Computed values

[r2SCAN+rVV10 with independent particles and HSE06's gap, where absorption reaches 1 per μm] Li5TiP3 (space group Imm2) (remark: by direct transitions alone, 0.48 eV above the indirect gap): photon energy at which the absorption coefficient reaches 1 μm⁻¹ = 2.35 eV